Computed values

- orthorhombic silicon disulfide (100) covered by orthorhombic FeAl3Si2(110): r2SCAN+rVV10 with HSE06 band edges (remark: this method failed a lab check: a barrier's change between two metals on one substrate) n-type barrier height 0.725 eV, p-type barrier height 3.15 eV
- hexagonal CaLaNi4Ge2(11-20) surface (P-6m2), t_film = 10.2 Å: LDA density of states within about 0.2 eV of the Fermi energy 0.723 states/eV per atom
- tetragonal Nb2Au3 (I4/mmm): r²SCAN density of states at the Fermi level with spin-orbit coupling 0.63 per eV per atom
- hexagonal GaN, complex of Cd replacing Ga and a F interstitial: HSE06 (remark: Cd_Ga–F_i can rearrange into a lower defect; another spin is within 0.1 eV) total magnetisation (charge state 0) 0 μ_B
- CdZnSi2SbP3 (P1): PBEsol atomic volume 21.7 Å^3/atom
- junction between InGaAs (68.75% In) and Al0.5Ga0.5As0.5625Sb0.4375, strained to In0.25Ga0.75As (001): HSE06+SOC CBO (second layer relative to the first layer) 1.02 eV, VBO (first layer relative to the second layer) -0.114 eV, calculated band gap of the first layer 0.505 eV, calculated band gap of the second layer 1.41 eV
- orthorhombic BiAsS3 (Pnma): r2SCAN+rVV10 effective electron mass in the b direction 0.14 m_0, m_e*[100] 0.41 m_0, m_e* along c 2.7 m_0
- monoclinic LaPS4 (P2_1/m): r2SCAN+rVV10 convex hull distance ΔE_hull 48 meV per atom, E_coh 4.63 eV per atom, theoretical density 3.29 g/cm^3
- cubic YMg(100) on t-ZrO2(100): r2SCAN+rVV10 (remark: this method failed a lab check: work of separation) ideal work of separation (W_sep) 1.81 J/m2
- orthorhombic BaPdS2(110) covered by face-centered cubic silver(110): r2SCAN+rVV10 with HSE06 band edges (remark: this method failed a lab check: a barrier's change between two metals on one substrate) n-type barrier height 0.0913 eV, p-type barrier height 1.11 eV
- PtCuIn4 (P4/mmm), (101) surface, ending in 2 In over PtCu: r²SCAN azimuthally averaged tensile surface stress 0.4 N/m
- monoclinic BaCO3 (P2_1/m): r²SCAN K_0 50 GPa; vs observed: BaCO3 (witherite, Pnma): bulk modulus 50 GPa (isothermal, pressure derivative assumed 4, DAC compression)
- atacamite (Cu2(OH)3Cl): r2SCAN+U ΔE_f -0.97 eV per atom; vs observed: formation enthalpy -396.2 kcal/mol for Cu4Cl2(OH)6 (atacamite)
- orthorhombic La3IrIn (Cmmm): r²SCAN In-site V_zz 10.6 ×10²¹ V/m², asymmetry parameter of the electric field gradient at In 0.71, magnitude of C_Q(In) 199 MHz, highest In NQR frequency 31.7 MHz
- La2YIr (Pnma): r²SCAN second-highest principal plasma energy divided by the highest 0.98, solar absorptivity of a planar surface 40 %, luminous transmittance in daylight (10 nm film) 30 %, plasmonic figure of merit −ε′/ε″ at 633 nm 0.29, reflectivity R(λ = 633 nm) 57 %, reflectance difference between polarizations at 633 nm 3 points
- Rb2HfI4Br2 (I4/mmm): r2SCAN+rVV10 centre of gravity of the occupied Br 4p states with respect to the top of the valence band -2.11 eV